C3H7Br2NO2Pb in P21/c by r²SCAN+rVV10 => energy above the convex hull 86 meV/atom, cohesive energy 4.14 eV atom⁻¹, mass density 3.77 g/cm^3, formation energy E_f calculated with spin–orbit coupling (SOC) -0.619 eV atom⁻¹
YCuSi in P-6m2 by DFT-HSE06 => computed electronic band gap 0.0 eV
HfZr2Rh in Cmcm by DFT-r2SCAN => reflectivity for light of wavelength 450 nm 54 %, reflectivity for light of wavelength 550 nm 59 %, reflectivity for light of wavelength 633 nm 61 %, reflectivity for light of wavelength 650 nm 61 %
BaAu2SiS2Se2 in P21212 by DD-r²SCANH => median optical transition energy E_med 6.427 eV
TiSi3VC5 in P3m1 by RPA@r²SCAN => enthalpy of formation -0.1 eV atom⁻¹
Li6Zr6HCl18 in P1 by DFT-r2SCAN => N_v at room temperature 1.2e+21 cm^-3, splitting between the top valence band and the next same-spin band 0.00 eV, ΔE to VB top of opposite spin 0.05 eV
Sr2RhCu in R3m by r²SCAN+rVV10 => enthalpy of formation -0.2 eV atom⁻¹
ZnTe in P6422, -2.4% uniaxial strain along [1-100], other dimensions held by DFT-r2SCAN => elastic strain energy 4.807 meV/atom, uniaxial stress (+ tensile, − compressive) -2.405 GPa
Pd(BF4)F in P4/n, at 300 kelvin by DFT-r2SCAN => median group speed of heat-conducting phonon modes 2.7 km/s
ordered Ba0.5Sr1.5VO4 in Amm2 by DFT-PBEsol => density of electronic states g(E) within roughly 0.4 eV on either side of the Fermi level 0.310 states/eV per atom, spin polarisation of the electronic states near the Fermi level 69.67 %, maximum local spin moment 0.744 μB, E_mix (ref. Sr2VO4 and Ba2VO4, both I4/mmm) 11.69 meV/atom
hexagonal GaN (10-10) on SiC (111)B (F-43m) by r²SCAN+rVV10 => W_sep 3.20 J m⁻², shortest interatomic distance across the interface 1.61 Å, interfacial dipole shift -1.88 eV
Pb3GeS3Se in R3m by DFT-HSE06 => computed minimum direct band gap 0.786 eV